Formula	Symmetry	Functional	Result
Ba-Mg-Sn compound Ba2MgSn6	P-3m1	r²SCAN	calculated band gap Eg 0.00 eV
NaBaAs (sodium barium arsenide)	P-6m2	PET-OMAD-S (machine-learned potential)	lowest zone-centre optic mode frequency (negative when imaginary) 21.65 cm^-1